DFT results

Fm-3m Au(111) on P-31m CaSb2O6(11-20) by r²SCAN+rVV10 with HSE06 band edges (remark: this method failed a lab check: a barrier's change between two metals on one substrate) → n-type Schottky barrier 1.94 eV, p-type Schottky barrier 2.86 eV
CoSi/GaSb(001) metal-semiconductor junction by r²SCAN with HSE06 band edges (remark: this method failed a lab check: a barrier's change between two contacts on one III–V crystal; this method failed a lab check: a barrier's change between two nitrides or other such compounds on Si or Ge) → n-type Schottky barrier 0.317 eV, p-type Schottky barrier 0.220 eV